Calculations on Al2B3As3Sb2 (space group Imm2) with DFT-PBEsol yield a unit cell volume of 377.2 Å³ and a number of atoms in the cell of 20.

With PET-OMat-S (machine-learned potential), we obtain for Sc7Ni2Te2 (space group Imm2) a volume of the conventional unit cell (22 atoms) of 476.3 Å³.

With DFT-PBE, we obtain for PbSb2O6 (lead metaantimonate) (space group P-31m) a cell volume V of 137.3 Å³ and a number of atoms in the cell of 9.

Calculations on carobbiite (potassium fluoride) with PBEsol+D3(BJ) yield a unit cell volume (8 atoms) of 142.7 Å³.

With r2SCAN+SOC, we obtain for Ta3Nb3As3Sb2P (space group C2) a unit-cell volume of 442.8 Å³, a number of formula units Z of 2 and a volume per atom of 18.45 Å³.

Calculations on NbV3O8 (space group Cmmm) with DFT-PBEsol yield a unit cell volume (Z = 2) of 244.1 Å³ and a volume per atom of 10.17 Å³.

With DFT-PBE, we obtain for ScAl3C3 (space group P6_3/mmc) a unit cell volume of 164.6 Å³ and a number of atoms in the cell of 14.

With DFT-r2SCAN, we obtain for CaAgVO4 (space group Pnma) a unit-cell volume (Z = 4) of 387.5 Å³.